Computed values

r2SCAN meta-GGA predicts that NiIr [P-6m2] has an interband ε2 (0.5 eV) of 74, an interband ε2 (0.75 eV) of 60, an interband ε2 (1 eV) of 55, an interband ε2 (1.25 eV) of 51, an interband ε2 (1.5 eV) of 43 and an interband ε2 (2 eV) of 35.

r2SCAN meta-GGA gives Nb5ZnSn3 [P63/mcm] an interband ε2 (0.5 eV) of 74, an interband ε2 (0.75 eV) of 64, an interband ε2 (1 eV) of 40, an interband ε2 (1.25 eV) of 29, an interband ε2 (1.5 eV) of 25 and an interband ε2 (2 eV) of 18.